At the DFT-PBEsol level, Cd2 Hg1 Mg1 Te4 in P-42m (at 2 GPa) shows a softest optical mode frequency at q = 0 (negative if unstable) of 16.61 cm-1.

At the EAM (force field) level, Ta2MoAu in Fm-3m shows a softest optical mode frequency at q = 0 (negative if unstable) of 116.4 cm-1.

At the PET-OMAD-S (machine-learned potential) level, ScPb2NbO6 in Amm2 shows a softest optical mode frequency at q = 0 (negative if unstable) of 41.40 cm-1.

At the DFT-PBEsol level, B20 CoSi in P213 (uniaxial [110] strain of +2.4%) shows a softest optical mode frequency at q = 0 (negative if unstable) of 191.0 cm-1.

According to DFT-r2SCAN, C1 Ge4 Sn1 in I-4m2 (at 2 GPa) has a softest optical mode frequency at q = 0 (negative if unstable) of 55.69 cm-1.

At the DFT-r2SCAN level, Al1 Ga2 La3 Y3 Zn3 in Imm2 shows a softest optical mode frequency at q = 0 (negative if unstable) of 47.23 cm-1.

At the HSE03 level, Ge1 Ni2 Sc2 in Immm ((010) biaxial strain, ε = +3%) shows a softest optical mode frequency at q = 0 (negative if unstable) of 118.4 cm-1.

According to PET-OMat-S (machine-learned potential), Mg1 Si2 Sr1 Zn2 in P-3m1 has a softest optical mode frequency at q = 0 (negative if unstable) of 67.49 cm-1.

At the DFT-HSE06 level, C1 Zr3 in Immm shows a softest optical mode frequency at q = 0 (negative if unstable) of 153.3 cm-1.

According to MACE-MPA-0 (machine-learned potential), Ag2 Au3 in C2/m has a softest optical mode frequency at q = 0 (negative if unstable) of 56.74 cm-1.

According to PET-OMat-S (machine-learned potential), CoGa in P213 has a softest optical mode frequency at q = 0 (negative if unstable) of 95.20 cm-1.

At the DFT-r2SCAN level, Bi1 Rb1 S2 in R3m shows a softest optical mode frequency at q = 0 (negative if unstable) of 44.85 cm-1, a mean κ_lat (T = 300 K) of 1.374 W/m-K, a κ_lat ⊥ c at 300 K of 1.594 W/m-K, a lattice thermal conductivity κ_L along c at 300 K of 0.932 W/m-K and an isotopically pure lattice thermal conductivity κ_pure at 300 K, averaged over x, y and z of 1.375 W/m-K.

According to DFT-HSE06, Co1 Ge1 Ti1 in P63/mmc (remark: doubtful: a missing or small moment may come from starting with too little spin, or none) has a softest optical mode frequency at q = 0 (negative if unstable) of 135.8 cm-1.

According to DFT-PBEsol, orthorhombic FeS2 ((001) biaxial strain, ε = +1.5%) has a softest optical mode frequency at q = 0 (negative if unstable) of 205.3 cm-1, a mean κ_lat (T = 300 K) of 56.47 W/m-K and an isotopically pure lattice thermal conductivity κ_pure at 300 K, averaged over x, y and z of 61.05 W/m-K. When unstrained FeS2 (pyrite, Pa-3) is measured, the thermal conductivity is 38.9 W/(m K) (single crystal, 295 K).

At the DFT-PBEsol level, Cs2 Hg1 Se4 Sn1 in I-4 shows a softest optical mode frequency at q = 0 (negative if unstable) of 18.07 cm-1.

According to DFT-PBEsol, CaBiAsO6 in P312 has a softest optical mode frequency at q = 0 (negative if unstable) of 102.7 cm-1, an orientationally averaged electronic relative permittivity ε_r,∞ of 4.372, a direction-averaged n(0) of 2.091 and an optical birefringence (extraordinary minus ordinary) of -0.360.